Q: What does r2SCAN+rVV10 give for CaLaSb₄ [Cmmm]?
A: The ρλ product along the least favorable axis is 170 ×10⁻¹⁶ Ω m².

Q: What does SOGGA give for Ti₄CoRh [P4/mmm]?
A: The volume per atom is 14 Å3/atom.

Task: estimate the r2SCAN+rVV10 result for MnPo [F4̄3m].
Answer: shear modulus G 9 GPa and Young's modulus 26 GPa

Q: What does DFT-r2SCAN give for SrYAu₂Ga₄ [Amm2]?
A: The avg. Bader charge (Sr) is 1.33 e, the avg. Bader charge (Y) is 1.69 e, the avg. Bader charge (Au) is -1.28 e and the avg. Bader charge (Ga) is -0.11 e.

Q: What does DFT-HSE06 give for HgZnSe₂ [I4̄2d]?
A: The highest Gamma-point phonon wavenumber of the calculated cell is 211.8 cm^-1.

Task: estimate the DFT-r2SCAN result for Ca₃Al₂Sn₄ [C2/m].
Answer: per-atom electron population of the occupied Al(3p) states 2.2, occupied Al 3p band center relative to the Fermi level -4.14 eV, per-atom electron population of the occupied Sn(5s) states 1.5, occupied Sn 5s band center relative to the Fermi level -7.59 eV, per-atom electron population of the occupied Sn(5p) states 3.4 and occupied Sn 5p band center relative to the Fermi level -2.64 eV

Q: What does DFT-PBEsol give for Ba4NaCuO6 [C2/m] (remark: doubtful: the cell and its end members may not have kept one structure)?
A: The mixing energy relative to Ba₂NaO₃ and Ba₂CuO₃ in the Immm structure is -116.1 meV/atom.

Task: estimate the DFT-r2SCAN result for LiGeBO₄ [I4̄].
Answer: electron effective mass in the ab plane 0.63 mₑ and effective mass of electrons along the crystallographic c axis 0.54 mₑ

Task: estimate the r2SCAN+SOC result for electrons in KLiBeF4 [P63].
Answer: Seebeck coefficient at 600 K and a carrier concentration of 1e+18 cm⁻³ -530 μV/K, Seebeck coefficient at 600 K and a carrier concentration of 1e+19 cm⁻³ -334 μV/K and Seebeck coefficient at 600 K and a carrier concentration of 1e+20 cm⁻³ -152 μV/K

Q: What does DFT-r2SCAN give for Rh4Sn3Ge [Pm]?
A: The unscreened intraband plasma energy is 4.97 eV, the unscreened plasma energy (minimum over polarisation directions) is 2.84 eV, the lowest-energy plasmon is 16.58 eV, the plasmonic quality factor −ε_1/ε_2 at 633 nm is 0.06, the solar absorptance α_s (opaque) is 44 % and the light transmittance τ_v of a 10 nm layer is 29 %.

Task: estimate the MS0 result for Nb₄Ga₂BC [P3̄m1].
Answer: near-Fermi-level density of states (DOS, window half-width ≈ 0.4 eV) 0.346 states/eV per atom

Q: What does r2SCAN+rVV10 give for ZrS₃ (zirconium trisulfide) [P2₁/m]?
A: The magnetization M is 0.0 Bohr magnetons per atom.